SnSiGe2 in Cm, no. 8 was studied in PBE, where its conventional cell volume equals 410.3 Å³ and its number of atoms in the cell equals 16.
Within MACE-MPA-0 (machine-learned potential), CoIr2Ni3GeSi5 in Pmm2, no. 25 is found to have a conventional cell volume (12 atoms) of 150.5 Å³ and a volume per atom of 12.55 Å³.
silicon tetrachloride in I-43m, no. 217 was studied in r²SCAN+D4, where its conventional cell volume (Z = 2) equals 331.7 Å³.
Cs10Mg7Zn3As10 in Pmm2, no. 25 was studied in r²SCAN+rVV10, where its conventional cell volume (30 atoms) equals 983.7 Å³.
Within PBEsol, CV2 in Pbcn is found to have a conventional cell volume of 127.3 Å³, a number of atoms in the cell of 12 and a volume per atom of 10.61 Å³.
La5RhS4 in I4/m was studied in r²SCAN, where its conventional cell volume equals 519.2 Å³, its number of atoms in the cell equals 20 and its volume per atom equals 25.96 Å³.
Within SCAN, ThCr2Si2-type BaRh2As2 in I4/mmm, no. 139 is found to have a conventional cell volume (Z = 2) of 211.0 Å³ and a volume per atom of 21.10 Å³.
Within r²SCAN+U, V2(PO4)(P2O7) in P-1, no. 2 is found to have a conventional cell volume (32 atoms) of 394.2 Å³.
Within PBEsol, orthorhombic barium disilicide is found to have a conventional cell volume of 664.5 Å³ and a number of formula units Z of 8.
Within r²SCAN+rVV10, SbICl2 in P-1, no. 2 is found to have a conventional cell volume (8 atoms) of 278.5 Å³ and a volume per atom of 34.81 Å³.
Nb2CoGaS2 in Pm, no. 6 was studied in PET-OMat-S (machine-learned potential), where its conventional cell volume (6 atoms) equals 93.67 Å³.
Within MACE-MPA-0 (machine-learned potential), TiCu2 in Cmcm, no. 63 is found to have a conventional cell volume (12 atoms) of 161.6 Å³ and a volume per atom of 13.47 Å³.
InB3N4 in P-43m was studied in PET-OMat-S (machine-learned potential), where its conventional cell volume (8 atoms) equals 65.33 Å³ and its volume per atom equals 8.166 Å³.
Within r²SCAN+rVV10, TlNpI6 in C2/m is found to have a conventional cell volume (Z = 2) of 712.0 Å³.
Within PBE, SrPbTe2 in R-3m, no. 166 is found to have a conventional cell volume (hexagonal axes, Z = 3) of 443.4 Å³ and a volume per atom of 36.95 Å³.
Within r²SCAN, niobium oxyphosphate in P-4m2, no. 115 is found to have a conventional cell volume (Z = 2) of 167.4 Å³.